AuAg<sub>2</sub>In (space group P-3m1) / PET-MAD-S 1.6 (machine-learned potential) / K<sub>0</sub>: 83 GPa
MgInBr<sub>3</sub> (space group Pnma) / r2SCAN+rVV10 / K<sub>0</sub>: 21 GPa
LaHTe (space group P-6m2) / r2SCAN+rVV10 / K<sub>0</sub>: 66 GPa
skutterudite CeFe₄P₁₂ / DFT-r2SCAN / K<sub>0</sub>: 169 GPa; vs experiment: bulk modulus 162 GPa (filled skutterudite, high-pressure X-ray diffraction)
BaMg<sub>2</sub>As<sub>2</sub> (space group C2/m) / PET-OMAD-S (machine-learned potential) / K<sub>0</sub>: 47 GPa
rock-salt CsF (space group Fm-3m) / DFT-PBEsol / K<sub>0</sub>: 26 GPa; vs experiment: bulk modulus 23.5 GPa (rock-salt)
NbCrB<sub>4</sub> (space group Cmmm) / DFT-r2SCAN / K<sub>0</sub>: 271 GPa
scheelite-type barium tungstate (space group I4<sub>1</sub>/a) / DFT-PBEsol / K<sub>0</sub>: 63 GPa; vs experiment: bulk modulus 57 GPa
Li (lithium metal) (space group Im-3m) / DFT-PBEsol / K<sub>0</sub>: 14 GPa; vs experiment: bulk modulus 11.5 GPa (compressibility)
CoMnO<sub>3</sub>(OH) (space group Pm) / DFT-r2SCAN / K<sub>0</sub>: 215 GPa
shandite-type Ni<sub>3</sub>Pb<sub>2</sub>Se<sub>2</sub> / PET-OMAD-S (machine-learned potential) / K<sub>0</sub>: 62 GPa
andreyivanovite (CrFeP) (space group Pnma), spin-restricted / DFT-r2SCAN / K<sub>0</sub>: 276 GPa
half-Heusler yttrium palladium bismuthide / r2SCAN+rVV10 / K<sub>0</sub>: 90 GPa
L10 NiCu (space group P4/mmm) / PET-OMAD-S (machine-learned potential) / K<sub>0</sub>: 190 GPa
cubic double perovskite Ba<sub>2</sub>CaMoO<sub>6</sub> / r2SCAN+rVV10 / K<sub>0</sub>: 128 GPa
WZ indium(III) phosphide / DFT-PBEsol / K<sub>0</sub>: 67 GPa; vs experiment: InP (cubic, F-43m): bulk modulus 71 GPa
PbTiS<sub>3</sub> (space group P4mm) / DFT-PBEsol / K<sub>0</sub>: 33 GPa
MnIn<sub>2</sub>SnP<sub>4</sub> (space group I-4) / DFT-r2SCAN / K<sub>0</sub>: 66 GPa
marcasite-type RuP2 (space group Pnnm) / DFT-r2SCAN / K<sub>0</sub>: 200 GPa
LiMgPdSn (space group F-43m) / DFT-PBEsol / K<sub>0</sub>: 84 GPa
ordered CoAs<sub>0.25</sub>P<sub>0.75</sub> (space group Pm) / DFT-r2SCAN / K<sub>0</sub>: 187 GPa
LaHg2 (space group P6/mmm) / DFT-PBEsol / K<sub>0</sub>: 63 GPa
Cr<sub>2</sub>NH (space group P6<sub>3</sub>/mmc) / DFT-r2SCAN / K<sub>0</sub>: 227 GPa
TiNiSb (space group F-43m) / DFT-PBEsol / K<sub>0</sub>: 140 GPa